First-principles data

Task: estimate the hybrid DFT (HSE06) result for a substitutional Ca impurity at the Al site neighboring an Al vacancy in α-Al2O3 (remark: Ca_Al–v_Al(+1) can rearrange into a lower defect; a lower state of Ca_Al–v_Al(+1) may be missing; Ca_Al–v_Al can rearrange into a lower defect; the host may rearrange around v_Al(+1); v_Al can rearrange into a lower defect).
Answer: binding energy (positive if they attract) (Ca_Al(0) + v_Al(+1) → Ca_Al–v_Al(+1)) 1.78 eV